PET-OMat-S (machine-learned potential) predicts that Bi3Se2S2 (C2/m) has a volume of the conventional unit cell (Z = 2) of 434.5 Å³ and a volume per atom of 31.04 Å³.

DFT (PBEsol) gives PTa (#186) a unit cell volume of 74.43 Å³ and a number of formula units Z of 2.

MACE-MPA-0 (machine-learned potential) predicts that NTa (#186) (remark: doubtful: it relaxed to a cell whose proportions differ from the given one's by over 8%) has a cell volume of 50.65 Å³, a number of formula units Z of 2 and a volume per atom of 12.66 Å³.

DFT (r2SCAN) gives OTi5 (#12) a volume of the unit cell of 356.2 Å³, a number of formula units Z of 4 and a volume per atom of 14.84 Å³.

SevenNet-0 (machine-learned potential) gives O3-CoNaO2 (#166) a unit cell volume (hexagonal axes) of 115.0 Å³ and a number of formula units Z of 3.

DFT (r2SCAN) predicts that BaSe3Si (#12) has a cell volume V of 583.7 Å³ and a number of atoms in the cell of 20.

PET-MAD-S 1.6 (machine-learned potential) gives C2N3Nb4Ta (#6) a unit cell volume of 111.4 Å³ and a number of formula units Z of 1.

DFT (PBEsol) gives Au2LaSbZn (#129) a unit cell volume of 220.0 Å³ and a number of atoms in the cell of 10.